{"formula": "trigonal AlO₆PaTi", "sg": "P312", "xc": "r2SCAN", "net magnetization [μB/atom]": 0.00}